Calculated properties

crystal  symmetry  case  theory  remark  net spin moment [Bohr magnetons per atom]
Na4CuO3  Immm  -  r2SCAN+U  -  0.00
titanium cobalt silicide Ti2Co3Si2  R3m  -  r²SCAN  -  0.14
thallium iron bromide TlFe2Br8  C2/m  -  r2SCAN+U+rVV10  -  0.00
Ca2GaSiAs  P63/mmc  -  HSE06  -  0.00
OSbSc3  Pm-3m  -  r2SCAN+rVV10  -  0.00
AgAu2Gd2Mg3Y  Amm2  -  r²SCAN  -  0.00
MnCoAl2 intermetallic  P4/mmm  -  WC  -  0.38
rubidium gadolinium iron oxide RbGdFeO3  P2_1/m  -  r2SCAN+U  -  0.00
strontium magnesium antimonide SrMg5Sb4  P-3m1  -  r²SCAN  -  0.00
CsAu4 intermetallic  Fmmm  -  rev-vdW-DF2  -  0.00
YCu4Zn4Ga4 intermetallic  I4/mmm  -  r²SCAN  -  0.00
YMg2Co  Cmcm  -  r²SCAN  -  0.00
Co3Ge2Nb3Si  P-62m  -  r²SCAN  -  0.26
Mn  Im-3m  -  r²SCAN  -  0.00
Ga2SeTe  R3m  -  r2SCAN+rVV10  -  0.00
CFe2Si2Tb2(010) surface  C2/m  film thickness 5.8 Å  PBEsol  -  1.87
RaAg  P63/mmc  -  r2SCAN+rVV10  -  0.00
C10H8Cl2CuN2  C2/c  -  r2SCAN+rVV10  -  0.04
YCuF6  R-3  -  HSE06  doubtful: it relaxed to a cell whose proportions differ from the given one's by over 8%  0.25
Y31NbAg32 intermetallic  Im-3m  -  r²SCAN  the magnetic order is undecided  0.04
nickel aluminum chromium oxide NiAlCrO4  P4_122  -  r2SCAN+U  -  0.00
CoNi6Zn intermetallic  P4/mmm  -  r²SCAN  -  0.72
paramontroseite VO2  Pnma  -2.4% biaxial strain in the (010) plane  r2SCAN+rVV10  -  0.33
cesium rubidium iridium oxide CsRb2IrO4  I-4m2  -  PBEsol  -  0.25